First-principles data

Compound; Functional; Computed band gap E_g of the first layer [eV]; Computed band gap E_g of the second layer [eV]
In0.375Al0.625N/GaN on ZnO(0001); HSE06+SOC; 2.837; 3.036